With r2SCAN meta-GGA, we obtain for ReNiSiP (P63mc) a unit cell volume of 106.6 Å³ and a number of atoms in the cell of 8.
Calculations on KSi (P3m1) with rev-vdW-DF2 yield a unit cell volume of 134.8 Å³ and a number of atoms in the cell of 4.
Calculations on InGaN2 (P3m1) with GFN1-xTB (tight binding) yield a volume of the unit cell (4 atoms) of 59.91 Å³.
Calculations on Sc4InN5 (Immm) with SevenNet-l3i5 (machine-learned potential) yield a unit-cell volume (20 atoms) of 236.7 Å³ and a volume per atom of 11.83 Å³.
Calculations on Hf4Zr2CO2 (C2/m) with HSE06 hybrid DFT yield a conventional cell volume of 283.7 Å³ and a number of atoms in the cell of 18.
With DFT (PBEsol), we obtain for CoNi2RuCu3 (Imm2) a cell volume (14 atoms) of 158.2 Å³ and a volume per atom of 11.30 Å³.
Calculations on ThOF2 (Pmmn) with r2SCAN meta-GGA yield a volume of the unit cell of 101.3 Å³ and a number of formula units Z of 2.
Calculations on BaLaGaO4 (I4mm) with DFT (PBE) yield a cell volume V (14 atoms) of 205.0 Å³ and a volume per atom of 14.64 Å³.